Calculated properties

With BLYP, we obtain for ScAlN$_{2}$ [R3m] (uniaxial strain ∥ [1$\bar{1}$00]: +1.6%) (remark: doubtful) an electron effective mass m* of 2.02 m0. Calculations on AlBN$_{2}$ [P$\bar{4}$m2] (+4.5% shear deformation between [001] and [100]) with r2SCAN yield an electron effective mass m* of 0.42 m0. Calculations on 3R-AgCrO$_{2}$ with r²SCAN+U+rVV10 yield an electron effective mass m* of 0.86 m0. Calculations on beta-cristobalite-type GeO$_{2}$ [I$\bar{4}$2d] with PBE yield an electron effective mass m* of 0.51 m0. With r²SCAN+rVV10, we obtain for Zn$_{2}$TeI$_{2}$ [I$\bar{4}$m2] an electron effective mass m* of 0.22 m0. Calculations on NaZn$_{2}$ScO$_{4}$ [R3m] with r2SCAN yield an electron effective mass m* of 0.40 m0. Calculations on GaAlN$_{2}$ [R3m] ((0001) in-plane biaxial strain of -1.6%) with rev-vdW-DF2 yield an electron effective mass m* of 0.24 m0. With PBEsol, we obtain for BGaP2 [R3m] an electron effective mass m* of 0.31 m0. With GLLB-SC, we obtain for BaSrNBr [P2/m] (remark: doubtful) an electron effective mass m* of 0.57 m0. Calculations on SrSc2Te4 [P2/m] with r²SCAN+rVV10 yield an electron effective mass m* of 0.48 m0. Calculations on zinc blende BN ((110) in-plane biaxial strain of -2%) with PBE yield an electron effective mass m* of 0.38 m0. Calculations on wurtzite AlN [P63mc] with GLLB-SC yield an electron effective mass m* of 0.32 m0. With PBE, we obtain for cubic K$_{3}$Bi [Fm$\bar{3}$m] an electron effective mass m* of 0.05 m0. Calculations on hexagonal CdTe [P6$_{3}$mc] with WC yield an electron effective mass m* of 0.06 m0. Experimentally, CdTe (zincblende, F-43m) has an electron mass of 0.11 m_e (300 K). With PBEsol, we obtain for rock salt CaS [Fm$\bar{3}$m] (uniaxial strain ∥ [001]: +1%) (remark: doubtful) an electron effective mass m* of 0.40 m0. Calculations on NaCl-type RbH with r2SCAN yield an electron effective mass m* of 0.50 m0. Calculations on NaN3 [R-3m] with LDA yield an electron effective mass m* of 1.43 m0. With r2SCAN, we obtain for BPS$_{4}$ [I$\bar{4}$] an electron effective mass m* of 2.00 m0. Calculations on zinc blende ZnO with LDA yield an electron effective mass m* of 0.12 m0. When ZnO (P63mc) is measured, the electron mass is 0.24 m_e (298 K). With RPBE, we obtain for GaBPSb [P3m1] an electron effective mass m* of 0.39 m0. With PBEsol, we obtain for YScGaN$_{3}$ [P3m1] an electron effective mass m* of 0.35 m0. With r2SCAN, we obtain for Zn$_{5}$Se$_{4}$I$_{2}$ [P$\bar{4}$m2] an electron effective mass m* of 0.19 m0. Calculations on a freestanding sheet of hexagonal MoTe$_{2}$ (number of layers: 2) with vdW-DF-cx (remark: doubtful) yield an electron effective mass m* of 0.57 m0. Calculations on corundum-type In2O3 [R-3c] (+3% uniaxial strain along [0001]) with mBJ yield an electron effective mass m* of 0.28 m0. When unstrained In2O3 (cubic, Ia-3) is measured, the electron mass is 0.3 m_e. With r2SCAN, we obtain for GeSi$_{9}$ [Cm] (under 1.5 GPa) an electron effective mass m* of 0.27 m0. With MS2, we obtain for CdZnS2 [P-4m2] an electron effective mass m* of 0.17 m0. Calculations on LuAsOI [P$\bar{3}$m1] with r2SCAN yield an electron effective mass m* of 0.16 m0. Calculations on MgO [Pm$\bar{3}$m] with r2SCAN yield an electron effective mass m* of 0.32 m0. With r2SCAN, we obtain for AlCr$_{3}$N$_{4}$ [Pm$\bar{3}$m] an electron effective mass m* of 0.28 m0. With PBEsol, we obtain for GaP ((001) in-plane biaxial strain of +1.6%) an electron effective mass m* of 0.32 m0. In the lab, GaP (F-43m) shows an electron mass of 0.25 m_e (n-type, cyclotron mass, B along [100], pulsed-field cyclotron resonance). Calculations on normal spinel Mg$_{2}$TiO$_{4}$ with PBEsol (remark: doubtful) yield an electron effective mass m* of 2.64 m0. Calculations on Mg$_{4}$SeTe$_{3}$ [P$\bar{4}$m2] with r2SCAN yield an electron effective mass m* of 0.24 m0.